Calculated properties

HSE06 gives B2 CoGa a density of states N(E) averaged over approximately EF ± 0.4 eV of 0.349 states/eV per atom.

PBEsol+D3(BJ) gives KIF₂ (#194) a mean atomic volume of 24.7 A^3/atom.

r2SCAN gives amorphous Ti58Ca24La12W6 (remark: a learned potential made the glass; the alloy has partly unmixed) a ρKG(300 K) of 203 μΩ-cm.

r2SCAN+U predicts that Cd₂FeSbO₆ (#146) has a mean atomic volume of 12.4 A^3/atom.

mBEEF gives Ti₂HfNi (#123) a mean atomic volume of 16.0 A^3/atom.

r2SCAN gives Sr₂Li₂BiSbTe₆ (#2) (SL with (m, n) = (2, 2)) a calculated band gap Eg of 1.27 eV.

r2SCAN+U gives Tl₂Mn(H₂P₂O₇)₂·2H₂O (#2) a n(H 1s) per atom summed over filled states of 0.4, a centre of gravity of the occupied H 1s states with respect to the top of the valence band of -8.44 eV, a n(P 3p) per atom summed over filled states of 1.1, a centre of gravity of the occupied P 3p states with respect to the top of the valence band of -6.80 eV, a n(O 2p) per atom summed over filled states of 5.0 and a centre of gravity of the occupied O 2p states with respect to the top of the valence band of -4.47 eV.

r2SCAN gives LiAmO2 (Pnma) a mean atomic volume of 13.6 A^3/atom.

r2SCAN+rVV10 predicts that Sr(0001) deposited on cubic CdSe(110) has a shortest interatomic distance across the interface of 2.87 angstrom and a potential step due to the interface dipole of -1.65 eV.

r2SCAN + spin-orbit coupling predicts that electrons in the conduction band of Ca₂HfS₄ (#65) has an absolute Seebeck coefficient S(T = 300 K) at doping level N = 1e+18 cm⁻³ of -478 μV/K, an absolute Seebeck coefficient S(T = 300 K) at doping level N = 1e+19 cm⁻³ of -286 μV/K, an absolute Seebeck coefficient S(T = 300 K) at doping level N = 1e+20 cm⁻³ of -130 μV/K and an absolute Seebeck coefficient S(T = 300 K) at doping level N = 1e+21 cm⁻³ of -50 μV/K.

r2SCAN predicts that Y₅Ga₂Al (#140) has a Ga-site Vzz of 4.28 ×10²¹ V/m², a (Vxx − Vyy)/Vzz at the Ga site of 0.59, a Ga quadrupolar coupling constant CQ (absolute value) of 17.7 MHz and a highest NQR transition frequency for Ga of 9.35 MHz.

r2SCAN+U+rVV10 predicts that Ni(AsF₆)₂ (#2) has a monolayer thickness t (top to bottom atomic plane) of 6.83 angstrom, an interlayer spacing in the crystal of 7.93 angstrom and a distance of closest approach between atoms of different layers of 2.82 angstrom.